BaSrCaAg3O6 [Cm] / LDA / density of states within about 0.4 eV of the Fermi level 0.185 states/eV per atom
La3Pt2In3 [P-62m], Ca dopant on a La site (Ca_La), 1 in 9 / HSE12s / density of states within about 0.4 eV of the Fermi level 0.531 states/eV per atom
La2AuAg3 [Pmm2] / HSE06 / density of states within about 0.4 eV of the Fermi level 0.610 states/eV per atom
Hf2NbTe6 [P-31c] / r2SCAN / density of states within about 0.4 eV of the Fermi level 0.512 states/eV per atom
Ca2Pt7GaSi3 [I-4m2], neutral Pt vacancy (V_Pt) (site 2 of 4), 26-atom cell / SCAN+rVV10 / density of states within about 0.4 eV of the Fermi level 0.269 states/eV per atom
Fe5Al8 [I-43m], Tl dopant on an Al site (Tl_Al) (12-fold site), 1 in 16 / HSE06 / density of states within about 0.4 eV of the Fermi level 0.289 states/eV per atom / spin polarisation near the Fermi level -3.53 % / net spin moment of the cell 23.68 μB / largest spin moment on one atom 2.955 μB
BaCu2Ge [C2/m] / PBEsol / density of states within about 0.4 eV of the Fermi level 0.437 states/eV per atom
La3In5 [Cmcm], Ge dopant on an In site (Ge_In) (site 3 of 3), 1 in 20 / r2SCAN+SOC / density of states within about 0.4 eV of the Fermi level 0.629 states/eV per atom
Mn2Ni5Si [Pbam] / r2SCAN / density of states within about 0.4 eV of the Fermi level 0.422 states/eV per atom / spin polarisation near the Fermi level -1.71 % / largest spin moment on one atom 3.704 μB
Au9CuAg2 [Cmmm] / HISS / density of states within about 0.4 eV of the Fermi level 0.216 states/eV per atom
L12 Pt3Sn [Pm-3m] / AM05 / density of states within about 0.4 eV of the Fermi level 0.344 states/eV per atom
Ta2V3Mo [R-3m], Zr substituting for V, 1 in 12 / r2SCAN (remark: doubtful: the average over energy may be far from the value at the Fermi level itself, and can even change the other way) / density of states within about 0.4 eV of the Fermi level 0.765 states/eV per atom
ScTaRuIr [F-43m], neutral Sc vacancy, 32-atom cell / optB88-vdW / density of states within about 0.4 eV of the Fermi level 0.780 states/eV per atom
Cu2ZnO4 [R3m], neutral O vacancy (site 1 of 4), 28-atom cell / GAM / density of states within about 0.4 eV of the Fermi level 0.665 states/eV per atom
Cu2SnTe3 [Cm] / BEEF-vdW / density of states within about 0.4 eV of the Fermi level 0.216 states/eV per atom
rock salt InSe [Fm-3m] / r2SCAN+SOC / density of states within about 0.4 eV of the Fermi level 0.422 states/eV per atom
Ba8PbGeP2 [P4/mmm], 1 + 1 superlattice / r2SCAN / density of states within about 0.4 eV of the Fermi level 0.530 states/eV per atom
Ta5V5Cu2 [Pmma], 2 + 2 superlattice / r2SCAN / density of states within about 0.4 eV of the Fermi level 1.123 states/eV per atom
Ti5Mo3Al4N4 [P3m1], Ga dopant on an Al site (Ga_Al) (site 3 of 4), 25% Ga / PBEsol / density of states within about 0.4 eV of the Fermi level 0.537 states/eV per atom
In5GaP5Bi [Pmm2] / TPSS / density of states within about 0.4 eV of the Fermi level 0.074 states/eV per atom
Nb3Se4 [P6_3/m] / PBEsol / density of states within about 0.4 eV of the Fermi level 0.411 states/eV per atom / shear modulus (Hill average) 48.97 GPa / Young's modulus (Hill average) 123.3 GPa / elastic constant C11 124.6 GPa / elastic constant C12 41.25 GPa / elastic constant C13 72.61 GPa
Fe5CoRh2 [I4/mmm] / WC / density of states within about 0.4 eV of the Fermi level 0.819 states/eV per atom / spin polarisation near the Fermi level -46.95 % / largest spin moment on one atom 2.904 μB
Ti6FeIn2 [P-62m], Zr substituting for Ti (13-fold site), 1 in 18 / r2SCAN / density of states within about 0.4 eV of the Fermi level 1.097 states/eV per atom
MnFe6Co7 [P2/m] / r2SCAN / density of states within about 0.4 eV of the Fermi level 0.543 states/eV per atom / spin polarisation near the Fermi level -45.15 % / largest spin moment on one atom 3.219 μB
CrPd3Au2 [C2/m], W substituting for Cr, 1 in 6 / PBEsol (remark: not the ground state) / density of states within about 0.4 eV of the Fermi level 0.747 states/eV per atom / spin polarisation near the Fermi level 36.35 % / net spin moment of the cell 16.65 μB / largest spin moment on one atom 2.965 μB
Zr2Cu2Ga3 [P2_1/m], neutral Ga antisite on the Zr site (Ga_Zr) (9-fold site), 28-atom cell / PBEsol / density of states within about 0.4 eV of the Fermi level 0.400 states/eV per atom
Ta7Co6 μ phase / WC / density of states within about 0.4 eV of the Fermi level 1.056 states/eV per atom
Hf7C2N5 [I4/mmm] / rSCAN / density of states within about 0.4 eV of the Fermi level 0.235 states/eV per atom
C40 VSi2 [P6_222] / AM05 / density of states within about 0.4 eV of the Fermi level 0.470 states/eV per atom
GeSi3C3Sn [P1], neutral interstitial Sn (Sn_i), 32-atom cell / optB86b-vdW / density of states within about 0.4 eV of the Fermi level 0.150 states/eV per atom
Ag3InGa3 [P6_3/mmc] / r2SCAN / density of states within about 0.4 eV of the Fermi level 0.393 states/eV per atom
NbVCu2Ge4 [P4mm], neutral H in an interstitial position (H_i), 32-atom cell / HISS / density of states within about 0.4 eV of the Fermi level 0.157 states/eV per atom